Computed values

| Formula | Space group | Case | experimental value | Functional | Result |
|---|---|---|---|---|---|
| CuMg6Pd2 | P-3m1 | - | - | PET-MAD-S 1.6 (machine-learned potential) | elastic stiffness coefficient c44 16.93 GPa; Poisson's ratio (Hill) 0.328; polycrystalline longitudinal sound velocity 4.579 km/s; polycrystalline shear wave velocity 2.315 km/s; θ_D from the mean sound velocity 298.1 K |
| MoPd3Si5 | P3m1 | - | - | PET-OMat-S (machine-learned potential) | elastic stiffness coefficient c44 30.89 GPa; Poisson's ratio (Hill) 0.421; polycrystalline longitudinal sound velocity 5.014 km/s; polycrystalline shear wave velocity 1.849 km/s; θ_D from the mean sound velocity 246.1 K |
| Mn5P3 | I4/mcm | - | - | MACE-MPA-0 (machine-learned potential) | elastic stiffness coefficient c44 102.4 GPa; Poisson's ratio (Hill) 0.297; polycrystalline longitudinal sound velocity 5.502 km/s; polycrystalline shear wave velocity 2.954 km/s; θ_D from the mean sound velocity 443.4 K |
| La2O6PbTi | R-3 | - | - | SevenNet-0 (machine-learned potential) | elastic stiffness coefficient c44 26.77 GPa; Poisson's ratio (Hill) 0.335; polycrystalline longitudinal sound velocity 4.631 km/s; polycrystalline shear wave velocity 2.308 km/s; θ_D from the mean sound velocity 310.0 K |
| AgAs2Sb | I-42d | - | - | MACE-MPA-0 (machine-learned potential) | elastic stiffness coefficient c44 12.50 GPa; Poisson's ratio (Hill) 0.402; polycrystalline longitudinal sound velocity 3.453 km/s; polycrystalline shear wave velocity 1.397 km/s; θ_D from the mean sound velocity 155.3 K |
| Cd4MgTe5 | R3m | - | - | PET-MAD-S 1.6+D3(BJ) (machine-learned potential) | elastic stiffness coefficient c44 9.92 GPa; Poisson's ratio (Hill) 0.370; polycrystalline longitudinal sound velocity 3.164 km/s; polycrystalline shear wave velocity 1.435 km/s; θ_D from the mean sound velocity 148.4 K |
| Mo8Ti | I4/mmm | - | - | EAM (force field) | elastic stiffness coefficient c44 109.3 GPa; Poisson's ratio (Hill) 0.295; polycrystalline longitudinal sound velocity 6.396 km/s; polycrystalline shear wave velocity 3.446 km/s; θ_D from the mean sound velocity 456.6 K |
| C4Hf5O | R-3m | - | - | MACE-MPA-0 (machine-learned potential) | elastic stiffness coefficient c44 150.2 GPa; Poisson's ratio (Hill) 0.229; polycrystalline longitudinal sound velocity 5.998 km/s; polycrystalline shear wave velocity 3.558 km/s; θ_D from the mean sound velocity 506.4 K |
| Na2SrS2 | P-3m1 | - | - | PET-OMat-S (machine-learned potential) | elastic stiffness coefficient c44 25.71 GPa; largest normal-mode wavenumber at the simulation cell's Brillouin-zone center 225.1 cm-1; Poisson's ratio (Hill) 0.241; polycrystalline longitudinal sound velocity 5.010 km/s; polycrystalline shear wave velocity 2.927 km/s; θ_D from the mean sound velocity 330.0 K |
| wurtzite CdO | P63mc | started as Cmc21 | CdO (cubic, Fm-3m): Debye temperature = 415 K | GGA-PBEsol | elastic stiffness coefficient c44 17.67 GPa; energy relative to wurtzite 0.000 meV/atom; Poisson's ratio (Hill) 0.426; polycrystalline longitudinal sound velocity 4.352 km/s; polycrystalline shear wave velocity 1.565 km/s; θ_D from the mean sound velocity 208.8 K |
| Pb2HgSSe2 | P3m1 | - | - | SevenNet-0 (machine-learned potential) | elastic stiffness coefficient c44 1.96 GPa; Poisson's ratio (Hill) 0.435; polycrystalline longitudinal sound velocity 2.269 km/s; polycrystalline shear wave velocity 0.771 km/s; θ_D from the mean sound velocity 79.53 K |
| In2SSe2 | R-3m | - | - | optB86b-vdW | elastic stiffness coefficient c44 13.37 GPa; Poisson's ratio (Hill) 0.280 |
| As3Gd2Ir4Mn | P-4m2 | - | - | MACE-MPA-0 (machine-learned potential) | elastic stiffness coefficient c44 44.93 GPa; Poisson's ratio (Hill) 0.371; polycrystalline longitudinal sound velocity 4.062 km/s; polycrystalline shear wave velocity 1.837 km/s; θ_D from the mean sound velocity 235.5 K |
| CNTaZr | P6_3mc | - | - | MACE-MPA-0 (machine-learned potential) | elastic stiffness coefficient c44 89.90 GPa; Poisson's ratio (Hill) 0.306; polycrystalline longitudinal sound velocity 6.451 km/s; polycrystalline shear wave velocity 3.410 km/s; θ_D from the mean sound velocity 500.4 K |
| Ta5MoCo4 | P4/mmm | - | - | EAM (force field) | elastic stiffness coefficient c44 83.08 GPa; Poisson's ratio (Hill) 0.391; polycrystalline longitudinal sound velocity 4.027 km/s; polycrystalline shear wave velocity 1.702 km/s; θ_D from the mean sound velocity 233.6 K |